First-principles data

Q: What does DFT (r2SCAN) give for ScRu2Sn (P4/mmm)?
A: The position of the reflectivity dip is 400 nm and the reflectivity at the bottom of the spectral dip is 41 %.

Task: estimate the DFT (r2SCAN) result for Sc2Rh4Ga3 (C2/m).
Answer: position of the reflectivity dip 460 nm and reflectivity at the bottom of the spectral dip 44 %